Within DFT-HSE06, a (111)-oriented film of La6CSb2 (film thickness ~12 Å, plane indexed on the ordered lattice) is found to have a computed band gap Eg of 0.0 eV. Mg2NbIr3 [Cmmm] was studied in DFT-r2SCAN (remark: metallic, and in good metals electrons carry most of the heat), where its K/G equals 2.07, its longitudinal elastic wave velocity (vl) equals 4.87 km/s, its speed of sound (transverse waves) equals 2.64 km/s, its average acoustic velocity equals 2.94 km/s, its Debye characteristic temperature equals 353 K and its κL,min equals 0.92 W/m-K. InAlO3 [P6_3/mmc] was studied in DFT-r2SCAN, where its valence-band hole effective mass within the ab plane equals 3.1 m₀ and its c-axis hole effective mass equals 1.2 m₀. Hf at the Zr position (site 1 of 2) in Zr4C2SbS [P-6m2] (site fraction 1/16) was studied in DFT (LDA), where its density of electronic states g(E) within roughly 0.4 eV on either side of the Fermi level equals 0.390 states/eV per atom. tetragonal HfO2(101)/tetragonal HgCdTe2(100) [zincblende (110)] was studied in r²SCAN+rVV10, where its work of separation equals 0.47 J/m², its shortest distance across the interface equals 2.31 Å and its interfacial dipole energy equals -0.24 eV. The (100) surface of Cs2TlCl5 [I4mm] (7.7 Å film) was studied in DFT-HSE06, where its nearest-neighbor distance averaged over all atoms equals 2.795 Å, its slab thickness between the outermost nuclei equals 7.110 Å and its minimum interatomic distance equals 2.475 Å. Li2Sr3 [P4_2/mnm] was studied in DFT-r2SCAN, where its computed band gap Eg equals 0.0 eV. Within DFT-r2SCAN, La3Ni7Au2 [R-3m] is found to have a L* of 79, an a* coordinate in CIELAB color space of 2, a color parameter b* of 2 and a C* value in CIELAB color space of 3.